formula; symmetry; case; method; remark; result
Bi₄PbTe₇; P-3m1; valence-band holes; r2SCAN + spin-orbit coupling; The undoped crystal's own electrons and holes change the coefficient by 10 μV/K or more up to 10¹⁹ per cm³ at 300 K, up to 10²⁰ at 600 K and up to 10²⁰ at 900 K, and the second set's often at heavier doping and lower temperature too. Those values hang on the gap, and on giving electrons and holes the same relaxation time. r2SCAN usually makes a gap too narrow. HSE06 gives these bands a gap of 0.07 eV; thermoelectric power (TEP) at 900 K with doping of 1e+20 per cubic centimetre 129 uV/K
CdCu₂GeSeS₃; Cm; -; r2SCAN; -; "m*_DOS (electrons) 0.13 mₑ; effective density of states at the conduction band edge at 300 K 1.1e+18 cm^-3; splitting between the lowest and second-lowest conduction bands 1.47 eV; hole effective mass 0.90 mₑ; m*_DOS,h 1.9 mₑ; effective density of states at the valence band edge at 300 K 6.6e+19 cm^-3"